Computed values

Q: What does r2SCAN give for GeN3Y4 [P63/mmc]?
A: The real relative permittivity (n² − k²) at 633 nm is -1.8 and the ε″(633 nm) is 6.7.

Q: What does r2SCAN give for Zr2Ti [Pnma]?
A: The real relative permittivity (n² − k²) at 633 nm is -5.5 and the ε″(633 nm) is 30.